{"compound": "Al5Ti3", "space_group": "Pmmm, orthorhombic", "method": "DFT (PBEsol)", "unit cell volume [Å³]": 125.0, "number of atoms in the cell": 8, "volume per atom [Å³]": 15.63}
{"compound": "Au2As", "space_group": "Fm-3m", "method": "hybrid DFT (HSE06)", "unit cell volume [Å³]": 242.3, "number of atoms in the cell": 12}